DFT results

Within r2SCAN meta-GGA, wurtzite-derived Mg2SbN3 (Cmc2_1, #36) (at 300 K) is found to have a third-order anharmonic force in classically sampled thermal configurations as a percent of the harmonic force of 16, a four-phonon scattering as a percentage of all scattering of heat-carrying phonons of 2 and a percentage of lattice thermal conductivity from wave-like tunnelling of 0.00.

TaNSe (R-3m) (at 600 K) was studied in r2SCAN+rVV10, where its third-order anharmonic force in classically sampled thermal configurations as a percent of the harmonic force equals 19, its four-phonon scattering as a percentage of all scattering of heat-carrying phonons equals 7 and its percentage of lattice thermal conductivity from wave-like tunnelling equals 1.

SrAgP (P6_3/mmc, #194) (at 600 K) was studied in r2SCAN meta-GGA, where its third-order anharmonic force in classically sampled thermal configurations as a percent of the harmonic force equals 30, its four-phonon scattering as a percentage of all scattering of heat-carrying phonons equals 25 and its percentage of lattice thermal conductivity from wave-like tunnelling equals 7.

Within r2SCAN+rVV10, SrCaZnSb2 (Cmc21) (at 300 K) is found to have a third-order anharmonic force in classically sampled thermal configurations as a percent of the harmonic force of 20, a four-phonon scattering as a percentage of all scattering of heat-carrying phonons of 12 and a percentage of lattice thermal conductivity from wave-like tunnelling of 8.

hexagonal CsNiF3 (P63/mmc) (at 300 K) was studied in r2SCAN+U, where its third-order anharmonic force in classically sampled thermal configurations as a percent of the harmonic force equals 26, its four-phonon scattering as a percentage of all scattering of heat-carrying phonons equals 25 and its percentage of lattice thermal conductivity from wave-like tunnelling equals 4.

Ba2MgIrO6 (Fm-3m, #225) (at 300 K) was studied in r2SCAN meta-GGA, where its third-order anharmonic force in classically sampled thermal configurations as a percent of the harmonic force equals 17, its four-phonon scattering as a percentage of all scattering of heat-carrying phonons equals 8 and its percentage of lattice thermal conductivity from wave-like tunnelling equals 3.

Within r2SCAN meta-GGA, NaLiNb2Se4 (P-3m1, #164) (at 300 K) is found to have a third-order anharmonic force in classically sampled thermal configurations as a percent of the harmonic force of 16, a four-phonon scattering as a percentage of all scattering of heat-carrying phonons of 7 and a percentage of lattice thermal conductivity from wave-like tunnelling of 2.

Within r2SCAN+rVV10, RbLiLa2Se4 (Cmcm, #63) (at 300 K) is found to have a third-order anharmonic force in classically sampled thermal configurations as a percent of the harmonic force of 21, a four-phonon scattering as a percentage of all scattering of heat-carrying phonons of 16 and a percentage of lattice thermal conductivity from wave-like tunnelling of 7.

Within r2SCAN+rVV10, Ca3Te2Se (Immm, #71) (at 300 K) is found to have a third-order anharmonic force in classically sampled thermal configurations as a percent of the harmonic force of 19, a four-phonon scattering as a percentage of all scattering of heat-carrying phonons of 9 and a percentage of lattice thermal conductivity from wave-like tunnelling of 2.

RbYTe2 (P6_3/mmc, #194) (at 300 K) was studied in r2SCAN+rVV10, where its third-order anharmonic force in classically sampled thermal configurations as a percent of the harmonic force equals 21, its four-phonon scattering as a percentage of all scattering of heat-carrying phonons equals 10 and its percentage of lattice thermal conductivity from wave-like tunnelling equals 3.

CsPr(SO4)2 (Pnna) (at 300 K) was studied in r2SCAN meta-GGA, where its third-order anharmonic force in classically sampled thermal configurations as a percent of the harmonic force equals 14, its four-phonon scattering as a percentage of all scattering of heat-carrying phonons equals 15 and its percentage of lattice thermal conductivity from wave-like tunnelling equals 27.

TaRu7 (P-6m2) (at 300 K) was studied in r2SCAN meta-GGA, where its third-order anharmonic force in classically sampled thermal configurations as a percent of the harmonic force equals 13, its four-phonon scattering as a percentage of all scattering of heat-carrying phonons equals 13 and its percentage of lattice thermal conductivity from wave-like tunnelling equals 1.

BaGe4O9 (P321, #150) (at 300 K) was studied in r2SCAN meta-GGA, where its third-order anharmonic force in classically sampled thermal configurations as a percent of the harmonic force equals 14, its four-phonon scattering as a percentage of all scattering of heat-carrying phonons equals 10 and its percentage of lattice thermal conductivity from wave-like tunnelling equals 16.

K6MnS4 (P6_3mc, #186) (at 300 K) was studied in r2SCAN+rVV10, where its third-order anharmonic force in classically sampled thermal configurations as a percent of the harmonic force equals 26, its four-phonon scattering as a percentage of all scattering of heat-carrying phonons equals 8 and its percentage of lattice thermal conductivity from wave-like tunnelling equals 17.

Within r2SCAN+rVV10, ordered CdSe0.25S0.75 (R3m, #160) (at 300 K) is found to have a third-order anharmonic force in classically sampled thermal configurations as a percent of the harmonic force of 24, a four-phonon scattering as a percentage of all scattering of heat-carrying phonons of 37 and a percentage of lattice thermal conductivity from wave-like tunnelling of 2.

vacancy-ordered double perovskite Cs2PtI6 (at 300 K) was studied in r2SCAN+rVV10, where its third-order anharmonic force in classically sampled thermal configurations as a percent of the harmonic force equals 24, its four-phonon scattering as a percentage of all scattering of heat-carrying phonons equals 19 and its percentage of lattice thermal conductivity from wave-like tunnelling equals 17.

TlPO4 (Cmcm) (at 300 K) was studied in r2SCAN meta-GGA, where its third-order anharmonic force in classically sampled thermal configurations as a percent of the harmonic force equals 13, its four-phonon scattering as a percentage of all scattering of heat-carrying phonons equals 22 and its percentage of lattice thermal conductivity from wave-like tunnelling equals 8.

Within r2SCAN meta-GGA, CaFe2PN (Cmcm, #63) (at 300 K) is found to have a third-order anharmonic force in classically sampled thermal configurations as a percent of the harmonic force of 16, a four-phonon scattering as a percentage of all scattering of heat-carrying phonons of 3 and a percentage of lattice thermal conductivity from wave-like tunnelling of 1.

Within r2SCAN+U, layered LiCoO2 (R-3m, #166) (at 300 K) is found to have a third-order anharmonic force in classically sampled thermal configurations as a percent of the harmonic force of 14, a four-phonon scattering as a percentage of all scattering of heat-carrying phonons of 16 and a percentage of lattice thermal conductivity from wave-like tunnelling of 1.

Within r2SCAN+rVV10, Ba2GeSe4 (Ama2, #40) (at 600 K) is found to have a third-order anharmonic force in classically sampled thermal configurations as a percent of the harmonic force of 29, a four-phonon scattering as a percentage of all scattering of heat-carrying phonons of 24 and a percentage of lattice thermal conductivity from wave-like tunnelling of 49.

Within r2SCAN+rVV10, InS (C2/m) (at 600 K) is found to have a third-order anharmonic force in classically sampled thermal configurations as a percent of the harmonic force of 26, a four-phonon scattering as a percentage of all scattering of heat-carrying phonons of 20 and a percentage of lattice thermal conductivity from wave-like tunnelling of 5.

YBr3 (R-3, #148) (at 300 K) was studied in r2SCAN+rVV10, where its third-order anharmonic force in classically sampled thermal configurations as a percent of the harmonic force equals 22, its four-phonon scattering as a percentage of all scattering of heat-carrying phonons equals 25 and its percentage of lattice thermal conductivity from wave-like tunnelling equals 10.

Within r2SCAN meta-GGA, Ga2SiS (I-42d, #122) (at 600 K) is found to have a third-order anharmonic force in classically sampled thermal configurations as a percent of the harmonic force of 24, a four-phonon scattering as a percentage of all scattering of heat-carrying phonons of 17 and a percentage of lattice thermal conductivity from wave-like tunnelling of 4.

Al2Te2Se (Imm2) (at 300 K) was studied in r2SCAN+rVV10, where its third-order anharmonic force in classically sampled thermal configurations as a percent of the harmonic force equals 18, its four-phonon scattering as a percentage of all scattering of heat-carrying phonons equals 18 and its percentage of lattice thermal conductivity from wave-like tunnelling equals 1.